First-principles data

We ran r²SCAN+rVV10 on a tetragonal Cu2BeGeTe4(001) slab (I-4, No. 82) (half a plane of CuGe termination above 2 Te, from the bulk band edges) and found that its conduction band minimum below the vacuum level is 4.5 eV.